CuAlSnSe4 in I-4; r2SCAN+rVV10; crystal density 5.07 g/cc; E_compound − E_competing phases 11 meV per atom; cohesive energy 3.76 eV atom⁻¹